Computed values

| compound | space group | method | remark | result |
|---|---|---|---|---|
| AuPdSn | No. 216 | r2SCAN meta-GGA | - | unit-cell volume (12 atoms) 251.0 Å³; volume per atom 20.91 Å³ |
| ordered Hf<sub>0.75</sub>Zr<sub>0.25</sub>O<sub>2</sub> | No. 115 | CHGNet 0.3.0 (machine-learned potential) | - | unit-cell volume 137.1 Å³; number of atoms in the cell 12 |
| NaHgSbSe4 | I-4 | MACE-MPA-0 (machine-learned potential) | doubtful: it relaxed to a cell whose proportions differ from the given one's by over 8% | unit-cell volume (14 atoms) 478.9 Å³; volume per atom 34.21 Å³ |
| cubic EuF<sub>2</sub> | - | r2SCAN+D3 | - | unit-cell volume 193.9 Å³; number of atoms in the cell 12 |
| AlMnMo | No. 129 | MACE-MPA-0 (machine-learned potential) | - | unit-cell volume (Z = 2) 84.58 Å³ |
| Ba<sub>2</sub>CaLaSb<sub>2</sub> | No. 115 | HISS | - | unit-cell volume (Z = 1) 232.1 Å³ |
| AlGa2N3 | P3m1 | DFT (PBE) | - | unit-cell volume 136.6 Å³; number of atoms in the cell 12 |
| AlAuYb | No. 62 | r2SCAN meta-GGA | - | unit-cell volume (Z = 4) 247.4 Å³ |
| MgO<sub>2</sub>Zn | No. 166 | DFT (PBE) | - | unit-cell volume (hexagonal axes) 119.3 Å³; number of formula units Z 3 |
| LaO<sub>6</sub>Rb<sub>2</sub>Re | No. 225 | DFT (PBE) | - | unit-cell volume 647.6 Å³; number of atoms in the cell 40; volume per atom 16.19 Å³ |
| Al<sub>2</sub>GaIn<sub>3</sub>Sb<sub>6</sub> | No. 25 | HISS | - | unit-cell volume (12 atoms) 377.4 Å³ |
| Sc2Co2Si | C2/c | MACE-MPA-0 (machine-learned potential) | - | unit-cell volume (Z = 4) 302.1 Å³ |
| Na2CaSc2O5 | Cm | HSE06 hybrid DFT | - | unit-cell volume 238.4 Å³; number of formula units Z 2 |
| Al<sub>7</sub>Sc | No. 225 | r2SCAN meta-GGA | - | unit-cell volume 534.1 Å³; number of formula units Z 4 |
| Al<sub>4</sub>GaIn<sub>2</sub>N<sub>7</sub> | No. 44 | DFT (PBE) | - | unit-cell volume (28 atoms) 341.1 Å³ |
| CaNiBN | P4/nmm | DFT (PBEsol) | - | unit-cell volume (8 atoms) 91.60 Å³ |
| BrLi<sub>2</sub>NbSe<sub>2</sub> | No. 194 | HSE06+D3 | - | unit-cell volume (12 atoms) 204.5 Å³; volume per atom 17.04 Å³ |
| LiScZrCoCu2Al3 | Pm | DFT (PBEsol) | - | unit-cell volume 139.2 Å³; number of formula units Z 1 |
| AlMg<sub>3</sub>Pt<sub>4</sub> | No. 139 | SevenNet-0 (machine-learned potential) | - | unit-cell volume (Z = 2) 249.5 Å³ |
| NiRhAl2 | Fm-3m | GAM | - | unit-cell volume 206.9 Å³; number of atoms in the cell 16 |
| BiRbSb | No. 12 | r2SCAN meta-GGA | - | unit-cell volume (12 atoms) 518.6 Å³ |
| Au<sub>2</sub>Sc | No. 139 | revPBE+D3 | - | unit-cell volume (Z = 2) 105.8 Å³; volume per atom 17.63 Å³ |
| Al<sub>2</sub>In<sub>2</sub>N<sub>3</sub>P | No. 35 | r2SCAN meta-GGA | - | unit-cell volume 239.3 Å³; number of formula units Z 2; volume per atom 14.96 Å³ |
| Cd<sub>4</sub>Se<sub>3</sub>Te | No. 156 | Stillinger-Weber (force field) | - | unit-cell volume 233.3 Å³; number of formula units Z 1 |